Computed values

We ran PET-MAD-S 1.6 (machine-learned potential) on Ga2InAsSb2 in P3m1 and found that its cell volume (6 atoms) is 173.2 Å³. We ran r2SCAN on Rb2WN2F2 in Fmm2 and found that its cell volume (28 atoms) is 487.2 Å³. When GaBSb₂ in P4̄m2 is calculated with r2SCAN, the cell volume is 92.80 Å³ and the number of atoms in the cell is 4. When NbVO₄ in Imm2 is calculated with SevenNet-l3i5 (machine-learned potential), the cell volume is 228.8 Å³, the number of atoms in the cell is 12 and the volume per atom is 19.07 Å³. We ran HSE06 on LuNaSe₂ in R3̄m and found that its cell volume (hexagonal axes, 12 atoms) is 298.2 Å³. We ran r2SCAN on silver chromium diselenide in P6₃mc and found that its cell volume is 169.5 Å³ and its number of atoms in the cell is 8. We ran r2SCAN+rVV10 on SnNi₂Rh in P4/mmm and found that its cell volume is 53.74 Å³, its number of atoms in the cell is 4 and its volume per atom is 13.43 Å³. When Pt₃SrB in P4mm is calculated with AM05, the cell volume (Z = 1) is 80.62 Å³ and the volume per atom is 16.12 Å³. We ran PBEsol on BiTi₇ in I4/mmm and found that its cell volume is 279.7 Å³, its number of atoms in the cell is 16 and its volume per atom is 17.48 Å³. We ran r2SCAN+rVV10 on Ga2Ti2TaNbO12 in Cmm2 and found that its cell volume (36 atoms) is 383.0 Å³ and its volume per atom is 10.64 Å³. We ran SevenNet-0+D3(BJ) (machine-learned potential) on HfPbSi₂O₈ in Imm2 and found that its cell volume is 251.3 Å³ and its number of atoms in the cell is 24. When Sc₇As₅Te₂ in R3̄m is calculated with PBEsol, the cell volume (hexagonal axes) is 883.3 Å³, the number of formula units Z is 3 and the volume per atom is 21.03 Å³. When CaLi₄As₂ in R3̄m is calculated with r2SCAN, the cell volume (hexagonal axes, Z = 3) is 376.5 Å³. When zinc zirconate in Pnma is calculated with rigid-ion Morse (force field), the cell volume (20 atoms) is 230.5 Å³. We ran r2SCAN+D3(BJ) on Sr₂H₂BrI in P4mm and found that its cell volume (6 atoms) is 141.9 Å³. We ran PBEsol on Zr2MoWGe4Si4 in C222 and found that its cell volume is 371.6 Å³ and its number of formula units Z is 2.